First-principles data

## PtSiU in Cmcm
r²SCAN results
remark: the crystal is unstable
energy release (−ΔE) for reaction with water ice: 2.91 eV per molecule

## GaGeU in Cc
r²SCAN results
remark: the crystal is unstable
energy release (−ΔE) for reaction with water ice: 3.92 eV per molecule

## FeGaU in P-62m
r²SCAN results
remark: the crystal is unstable
energy release (−ΔE) for reaction with water ice: 3.87 eV per molecule

## N2NaU in C2/c
a search for the first reaction (r2SCAN), in part estimated by learned potentials results
remark: the crystal is unstable
energy release (−ΔE) for reaction with water ice: 1.67 eV per molecule

## NSeU in P4/nmm
r²SCAN results
energy release (−ΔE) for reaction with water ice: 0.91 eV per molecule

## AsPU2 in P2/m
r²SCAN results
remark: the crystal is unstable
energy release (−ΔE) for reaction with water ice: 2.26 eV per molecule

## N5PU2 in Cmc21
r²SCAN results
remark: the crystal is unstable
energy release (−ΔE) for reaction with water ice: 2.22 eV per molecule

## P2S4U3 in Pmmn
r²SCAN results
energy release (−ΔE) for reaction with water ice: 1.35 eV per molecule

## Cu4N2P4U3 in I4/mmm
r²SCAN results
energy release (−ΔE) for reaction with water ice: 1.11 eV per molecule